First-principles data

Calculations on InGa4AlNAs5 (Cm) with PBEsol yield a conventional cell volume (24 atoms) of 510.4 Å³.
Calculations on rhenium diboride (R-3m, No. 166) with r2SCAN yield a cell volume V (hexagonal axes, 18 atoms) of 159.7 Å³.
With SevenNet-0 (machine-learned potential), we obtain for Fe6GaMg (P4/mmm) a volume of the unit cell of 101.0 Å³ and a number of formula units Z of 1.
With r2SCAN, we obtain for Co3 Ta1 (P6$_{3}$/mmc, No. 194) a volume of the conventional unit cell (Z = 2) of 95.36 Å³ and a volume per atom of 11.92 Å³.
With r2SCAN, we obtain for C1 Te1 Y3 (Cmcm, No. 63) a cell volume V of 470.4 Å³ and a number of atoms in the cell of 20.
With HSE06, we obtain for Cs2PoF6 (P-3m1) a unit-cell volume of 195.3 Å³ and a number of atoms in the cell of 9.
Calculations on Ba1 Mg1 Te2 (P4/mmm, No. 123) with HSE06 yield a unit cell volume of 145.3 Å³ and a number of atoms in the cell of 4.
Calculations on Ag4 B1 Ni2 Ti2 (I4/mmm, No. 139) with r2SCAN+rVV10 yield a cell volume (Z = 2) of 263.5 Å³.
Calculations on Al2 Li3 Rh1 (P-3m1, No. 164) with r2SCAN yield a volume of the conventional unit cell of 86.82 Å³ and a number of atoms in the cell of 6.
With PBEsol, we obtain for AgAuAl2S4 (I-4) a unit cell volume of 328.6 Å³, a number of atoms in the cell of 16 and a volume per atom of 20.54 Å³.
With LDA, we obtain for Ca4Co (Pm-3m) a conventional cell volume (Z = 1) of 151.9 Å³.
With HISS, we obtain for As1 Cd1 Ge1 P1 (I2$_{1}$2$_{1}$2$_{1}$, No. 24) a volume of the conventional unit cell (16 atoms) of 374.5 Å³.
With r2SCAN, we obtain for Al4 Ni1 Pt1 (R-3m, No. 166) a volume of the conventional unit cell (hexagonal axes, 18 atoms) of 288.7 Å³ and a volume per atom of 16.04 Å³.
Calculations on B6 Nb2 Y1 (P6/mmm, No. 191) with optB86b-vdW yield a cell volume (9 atoms) of 89.63 Å³.
Calculations on bismuth manganese trioxide (R3, No. 146) with MACE-MPA-0 (machine-learned potential) (remark: not the ground state; doubtful) yield a unit cell volume (hexagonal axes) of 384.3 Å³ and a number of atoms in the cell of 30.
With MS-B86bl, we obtain for C3 Hf1 Ta1 V1 (Imm2, No. 44) a cell volume (Z = 2) of 130.3 Å³ and a volume per atom of 10.86 Å³.
Calculations on Al1 C2 Hf4 Ru1 (P-6m2, No. 187) with r2SCAN yield a unit cell volume of 126.6 Å³ and a number of formula units Z of 1.
Calculations on Hf1 Ru9 (Pmma, No. 51) with r2SCAN yield a volume of the unit cell of 284.0 Å³, a number of atoms in the cell of 20 and a volume per atom of 14.20 Å³.
With PBEsol, we obtain for Al2 As7 Ga2 In4 Sb1 (Amm2, No. 38) a cell volume of 834.8 Å³ and a number of formula units Z of 2.
With PET-OMAD-S (machine-learned potential), we obtain for N3 Nb1 Ta2 (P-62m, No. 189) a unit-cell volume (6 atoms) of 67.50 Å³.
With PBEsol, we obtain for Y3ZnGa2 (P-3m1) a volume of the conventional unit cell (12 atoms) of 262.2 Å³ and a volume per atom of 21.85 Å³.
With PET-OMAD-S (machine-learned potential), we obtain for chalcopyrite silver aluminium diselenide (I-42d, No. 122) a conventional cell volume of 385.2 Å³, a number of formula units Z of 4 and a volume per atom of 24.07 Å³.
With r2SCAN+rVV10, we obtain for Be6 Mg2 Po1 Te7 (P-4m2, No. 115) a cell volume of 402.1 Å³ and a number of atoms in the cell of 16.
With r2SCAN, we obtain for As2 K2 Mg1 O10 W1 (P1, No. 1) a cell volume (Z = 4) of 972.8 Å³.